DFT results

With HSE06, we obtain for C<sub>12</sub>H<sub>12</sub>B<sub>2</sub>N<sub>4</sub> in P2<sub>1</sub>/c a calculated least direct gap of 4.13 eV and a calculated band gap with spin-orbit coupling of 4.00 eV.

With HSE06, we obtain for Na<sub>2</sub>Rh<sub>3</sub>O<sub>6</sub> in C2/m a calculated least direct gap of 0.38 eV.

With HSE06, we obtain for TlNiGaO4 in Imma a calculated least direct gap of 1.86 eV and a calculated band gap with spin-orbit coupling of 1.87 eV.

With HSE06, we obtain for MgPuF<sub>5</sub> in C2/c a calculated least direct gap of 3.88 eV.

Calculations on cubic Li<sub>2</sub>S with HSE06 yield a calculated least direct gap of 5.34 eV and a calculated band gap with spin-orbit coupling of 4.32 eV.

With r2SCAN+rVV10, we obtain for MgGaAt5 in P-1 a calculated least direct gap of 1.67 eV.

With HSE06, we obtain for Y<sub>2</sub>PdO<sub>4</sub> in Pbca a calculated least direct gap of 2.03 eV and a calculated band gap with spin-orbit coupling of 1.89 eV.

With HSE06, we obtain for Rb<sub>2</sub>KUBr<sub>8</sub> in P2/m a calculated least direct gap of 1.27 eV.